monoclinic Bi4O12Ti3; r²SCAN; unit-cell volume: 489.8 Å³; number of formula units Z: 2
orthorhombic FeNi4Pd2Pt (space group Pmm2); EAM (force field); conventional cell volume: 99.26 Å³; number of formula units Z: 1